First-principles data

GGA-PBEsol run on ScGaAlN3 in Imm2, No. 44, +1.5% strain applied along the [010] axis finished: lowest optical phonon frequency at Γ (imaginary shown as negative) = 71.06 1/cm
r²SCAN run on Hf2ZrRu in P4/mmm, No. 123 finished: unsigned quadrupole coupling constant (QCC) of Zr = 10.0 MHz, highest nuclear quadrupole resonance frequency of zirconium = 3.01 MHz, principal component of the electric field gradient at the ruthenium site = -0.97 ×10²¹ V/m², EFG asymmetry parameter η at the Ru site = 0.00, unsigned quadrupole coupling constant (QCC) of Ru = 10.8 MHz, highest nuclear quadrupole resonance frequency of ruthenium = 3.24 MHz